First-principles data

r2SCAN meta-GGA predicts that VMnP<sub>4</sub> (Cm) has a unit cell volume (Z = 2) of 158.3 Å³. AM05 gives CdHg<sub>2</sub>ZnS<sub>4</sub> (P3m1) a unit cell volume of 193.4 Å³ and a number of formula units Z of 1. DFT (PBEsol) predicts that HfSnGe<sub>2</sub>O<sub>8</sub> (P2/m) has a unit cell volume (12 atoms) of 130.3 Å³. r²SCAN+rVV10 gives Ba<sub>8</sub>SrAu<sub>6</sub> (R-3) a unit cell volume (hexagonal axes, 45 atoms) of 1912 Å³. HSE12 predicts that In3Al4P4Bi3 (R3m) has a unit cell volume (hexagonal axes, Z = 3) of 1156 Å³ and a volume per atom of 27.51 Å³. r²SCAN+rVV10 predicts that WMoSn (I4/mmm) has a unit cell volume of 222.4 Å³ and a number of formula units Z of 4. r2SCAN meta-GGA gives Hf<sub>3</sub>Rh<sub>5</sub> (Cmmm) a unit cell volume (16 atoms) of 257.9 Å³. r2SCAN meta-GGA gives CaLaCrO<sub>4</sub> (Aem2) a unit cell volume of 356.2 Å³, a number of atoms in the cell of 28 and a volume per atom of 12.72 Å³.